| crystal | symmetry | system | lab value | functional | remark | result |
|---|---|---|---|---|---|---|
| VNbMo$_{4}$ | P$\bar{3}$m1 | - | - | DFT (PBEsol) | - | lowest optical phonon at the zone centre (negative if imaginary) 188.0 cm⁻¹ |
| melt-quenched amorphous Hf$_{0.41}$Al$_{0.39}$Si$_{0.2}$O$_{0.81}$N$_{0.66}$ | - | - | - | r2SCAN+rVV10 | a learned potential made the glass | mean Born charge (Al) 2.91 e; mean Born charge (Hf) 4.58 e; mean Born charge (N) -2.74 e; mean Born charge (O) -2.29 e; mean Born charge (Si) 3.29 e |
| BaB$_{2}$Se$_{4}$ | Cc | temp. 300 K | - | r2SCAN+rVV10 | - | lattice thermal conductivity 0.89 W/(m K); isotopically pure lattice thermal conductivity 0.95 W/(m K); lattice thermal conductivity in 100 nm grains 0.73 W/(m K); lattice thermal diffusivity 0.62 mm²/s; isochoric heat capacity 1.43 MJ/(m³ K); heat capacity weighted anharmonic linewidth percent of frequency 2.7 |
| V$_{8}$Cr$_{4}$CoNi$_{3}$ | Cmmm | - | - | DFT (r2SCAN) | - | magnetic moment 0.00 μB/atom |
| Cs$_{6}$CaS$_{4}$ | P6$_{3}$mc | - | - | r2SCAN+rVV10 | - | mean on site force constant (Cs) 29 N/m; mean on site force constant (Ca) 104 N/m; mean on site force constant (S) 53 N/m |
| Sc$_{2}$Cu$_{3}$ | Cmce | - | - | DFT (r2SCAN) | - | colour CIELAB (L*) 78; colour CIELAB (a*) 5; colour CIELAB (b*) 12; colour CIELAB (C*) 13 |
| YSc$_{2}$N$_{3}$ | P$\bar{3}$m1 | (10$\bar{1}$2) facet | - | DFT (r2SCAN) | - | surface semilocal electron affinity 3.19 eV; surface semilocal ionisation energy 3.53 eV |
| Ca4Mg4Fe3H22 | P-43m | - | - | hybrid DFT (HSE06) | - | calculated band gap 3.82 eV |
| MgBeTe$_{2}$ | Pmc2$_{1}$ | - | - | hybrid DFT (HSE06) | - | calculated least direct gap 3.12 eV; calculated band gap with spin-orbit coupling 2.85 eV |
| wurtzite beryllium oxide | - | H interstitial | - | hybrid DFT (HSE06) | - | metastable transition level above valence band (+1/0) 6.24 eV; metastable transition level below conduction band (+1/0) 3.33 eV; metastable transition level above valence band (0/-1) 4.77 eV; metastable transition level below conduction band (0/-1) 4.81 eV |
| ordered Hg$_{0.25}$Cd$_{0.75}$S | P$\bar{4}$3m | interstitial Cd, at the allowed chemical potentials that minimize its formation energy | - | r2SCAN+rVV10 with HSE06 band edges | further charges may be stable | formation energy with Fermi level at valence band top (charge +2) -0.45 eV; formation energy with Fermi level at valence band top (charge +1) 1.15 eV; formation energy with Fermi level at valence band top (charge 0) 2.80 eV |
| LuIrSi$_{3}$ | I4mm | - | - | DFT (PBEsol) | - | lowest optical phonon at the zone centre (negative if imaginary) 81.33 cm⁻¹ |
| Sr$_{2}$Ag$_{3}$InSn$_{4}$ | P$\bar{4}$m2 | - | - | DFT (r2SCAN) | - | states at the Fermi level per eV per atom of its element (Sr 4d) 0.21; states at the Fermi level per eV per atom of its element (Ag 4d) 0.053; states at the Fermi level per eV per atom of its element (In 5s) 0.028; states at the Fermi level per eV per atom of its element (In 5p) 0.061; states at the Fermi level per eV per atom of its element (Sn 5s) 0.040; states at the Fermi level per eV per atom of its element (Sn 5p) 0.34 |
| Mg$_{2}$AuIn | P4/mmm | - | - | r2SCAN+rVV10 | - | density of states within about 0.2 eV of the Fermi level 0.304 states/eV per atom; mean Fermi velocity 12.57 10⁵ m/s |
| Al$_{17}$O$_{21}$N$_{3}$ | P1 | (101) facet, outermost layer Al, subsurface AlO$_{4}$, Al, Al$_{2}$O$_{3}$ and N and, on the other side, outermost layer Al$_{2}$O$_{3}$, subsurface O | - | DFT (r2SCAN) | - | mean surface energy 2.03 J/m²; mean tensile surface stress averaged over directions -0.3 N/m |
| FeNi$_{9}$Ga$_{2}$ | P$\bar{3}$m1 | - | - | DFT (r2SCAN) | - | calculated band gap 0.00 eV |
| YbCd$_{3}$O$_{4}$ | Cmmm | - | - | hybrid DFT (HSE06) | - | calculated band gap 0.00 eV |
| CdInAsS | R3m | substitutional N on the S site, at the allowed chemical potentials that minimize its formation energy | - | r2SCAN+rVV10 with HSE06 band edges | - | formation energy with Fermi level in mid gap 2.26 eV |
| Cu3Mo2O9 | P-1 | - | - | DFT (r2SCAN) | - | calculated band gap 1.26 eV |
| WAg$_{2}$Ni$_{2}$ | C2/m | biaxially strained by -1% in the (001) plane | - | mBEEF | - | density of states within about 0.2 eV of the Fermi level 0.368 states/eV per atom |
| Mg(NO$_{3}$)$_{2}$·2H$_{2}$O | P2$_{1}$/c | p-type transport | - | HSE06+SOC | The holes are so heavy that they may hop rather than move in bands, which the calculation assumes | highest power factor over relaxation time (300 K) 12 ×10¹⁰ W/(m K² s); highest power factor over relaxation time (600 K) 12 ×10¹⁰ W/(m K² s); highest power factor over relaxation time (900 K) 11 ×10¹⁰ W/(m K² s) |
| BaCdO$_{2}$ | Pnma | - | - | r2SCANh, of the electrons alone, at long wavelengths | - | birefringence 0.018; refractive index 2.089 |
| bunsenite (nickel oxide) | - | (100) facet, outermost layer NiO, subsurface NiO | - | r2SCAN+U | - | surface energy 1.14 J/m2 |
| stannite Cu$_{2}$HgSiTe$_{4}$ | - | +1.6% uniaxial strain parallel to [100] | - | DFT (PBEsol) | - | lowest optical phonon at the zone centre (negative if imaginary) 35.52 cm⁻¹ |
| Y$_{2}$PdO$_{4}$ | Pbca | - | - | r2SCAN shifted to the HSE06 gap | - | calculated onset above band gap 0.72 eV; onset of direct absorption at 10 per μm 2.76 eV; direct absorption at 589 nm 0.58 per μm; efficiency of an ideal solar cell 0.5 μm thick by direct absorption 13.7 % |
| lithium gallium telluride | R$\bar{3}$m | - | - | DFT (PBEsol) | - | bulk modulus 38 GPa |
| CeEuV$_{2}$O$_{8}$ | I$\bar{4}$m2 | - | - | DFT (r2SCAN) | - | mean Bader charge (Ce) 2.38 e; mean Bader charge (Eu) 2.03 e; mean Bader charge (V) 2.26 e; mean Bader charge (O) -1.12 e |
| SrNa$_{2}$SiTe$_{4}$ | I222 | - | - | hybrid DFT (HSE06) | - | calculated smallest direct gap 1.869 eV; hole mass (harmonic mean over directions) 0.681 m_e |
| wurtzite ZnO | P63mc | - | static permittivity 8.5 (wurtzite, averaged) | r2SCAN+D4 | - | static dielectric constant 9.0 |
| melt-quenched amorphous O$_{71.43}$Ta$_{28.57}$ | - | Ni interstitial, site-averaged, E$_{F}$ at VBM, μ_Ni from fcc Ni | - | DFT (r2SCAN) | the same calculation in HSE06 failed its lab check; a learned potential made the glass | formation energy (charge +3) -4.39 eV; formation energy (charge +2) -3.86 eV; formation energy (charge +1) -1.42 eV; formation energy (charge 0) 1.86 eV |
| ordered Mg$_{0.5}$Zn$_{0.5}$O | Pmc2$_{1}$ | substitutional Li on the Mg site, at the allowed chemical potentials that minimize its formation energy | - | r2SCAN with HSE06 band edges | further charges may be stable | formation energy with Fermi level at valence band top (charge +1) 1.65 eV; formation energy with Fermi level at valence band top (charge 0) 1.42 eV; formation energy with Fermi level at valence band top (charge -1) 2.63 eV |
| Nb$_{2}$VPd$_{9}$ | P4/mmm | - | - | r2SCAN+SOC | - | magnetic anisotropy constant 0.31 MJ/m³; magnetic anisotropy energy 0.36 meV per magnetic atom |